Simulation summary

compound, space group, method, result
intermetallic EuMg, Pm3̄m, r2SCAN, unit cell volume 65.02 Å³; number of formula units Z 1
lanthanum oxide La₂O₃, Pnma, PET-MAD-S 1.6 (machine-learned potential), unit cell volume 311.9 Å³; number of formula units Z 4
calcite CaCO3, R-3c, PBEsol, "unit cell volume (hexagonal axes, Z = 6) 365.9 Å³"
Sr₁₁C₂N₁₀, P4₂/mnm, r2SCAN, unit cell volume (46 atoms) 914.0 Å³
BaSr3Ag8As8, I4/mmm, PBE, unit cell volume 921.5 Å³; number of formula units Z 2
marcasite-type RuAs₂, Pnnm, r2SCAN, unit cell volume (6 atoms) 101.2 Å³
ordered ZnS₀.₅Se₀.₅, R3m, PBEsol, "unit cell volume (hexagonal axes, 12 atoms) 249.5 Å³"
Cd2ZnTe3, I-4m2, Stillinger-Weber (force field), unit cell volume 383.9 Å³; number of atoms in the cell 12
rock-salt ZrSe, Fm3̄m, r2SCAN+rVV10, unit cell volume (8 atoms) 162.3 Å³
uranium nickel phosphide UNiP₂, I4/mmm, r2SCAN, unit cell volume (16 atoms) 259.0 Å³; volume per atom 16.19 Å³
Mg₂NCl, R3̄m, PET-OMAD-S (machine-learned potential), "unit cell volume (hexagonal axes, 12 atoms) 166.7 Å³"
ordered SnSe₀.₅Te₀.₅, Pmm2, SCAN, unit cell volume 120.9 Å³; number of atoms in the cell 4
potassium scandium bismuth telluride K₂ScBiTe₄, P2/m, mBEEF, unit cell volume (Z = 1) 282.4 Å³
Zn₅Mg₂S₅Se₂, R3m, PBEsol, "unit cell volume (hexagonal axes, 42 atoms) 884.4 Å³"
silver aluminum gallium selenide Ag₃Al₂GaSe₆, C2, r2SCAN0, unit cell volume 587.7 Å³; number of formula units Z 2; volume per atom 24.49 Å³
β-InSe, P6₃/mmc, PBE+D3(BJ), unit cell volume (Z = 4) 236.1 Å³